Simulation summary

According to DFT-r2SCAN, Au3AlBi2 in Pm has a real part of the dielectric function at 633 nm of -19 and an Im(ε) at 633 nm of 33. According to DFT-r2SCAN, trigonal Pd3Au2Bi in P-3m1 has a real part of the dielectric function at 633 nm of -0.58 and an Im(ε) at 633 nm of 18. At the DFT-r2SCAN level, orthorhombic La3Al in Pmmn shows a real part of the dielectric function at 633 nm of -8.5 and an Im(ε) at 633 nm of 29. According to DFT-r2SCAN, orthorhombic Pd3In2Sb in Cmcm has a real part of the dielectric function at 633 nm of -8.6 and an Im(ε) at 633 nm of 12. According to DFT-r2SCAN, tetragonal ScRh5Al4 in P4/mmm has a real part of the dielectric function at 633 nm of 1.3 and an Im(ε) at 633 nm of 16. According to DFT-r2SCAN, tetragonal Sr2CuAu4Sn3 in P-4m2 has a real part of the dielectric function at 633 nm of -2.2 and an Im(ε) at 633 nm of 18. At the DFT-r2SCAN level, orthorhombic La2Pt3Ge in Pmm2 shows a real part of the dielectric function at 633 nm of -0.94 and an Im(ε) at 633 nm of 15. At the DFT-r2SCAN level, milotaite (PdSbSe) shows a real part of the dielectric function at 633 nm of 2.1 and an Im(ε) at 633 nm of 15. According to DFT-r2SCAN, monoclinic TiNi4Ga in C2/m has a real part of the dielectric function at 633 nm of 7.2 and an Im(ε) at 633 nm of 21. According to DFT-r2SCAN, cubic Zr2MoCu in Fm-3m has a real part of the dielectric function at 633 nm of -10 and an Im(ε) at 633 nm of 26. According to DFT-r2SCAN, tetragonal Sc2MgFeC in P4/mmm has a real part of the dielectric function at 633 nm of 2.5 and an Im(ε) at 633 nm of 17. At the DFT-r2SCAN level, CeRu3Si2 in P6/mmm shows a real part of the dielectric function at 633 nm of 1.7 and an Im(ε) at 633 nm of 18.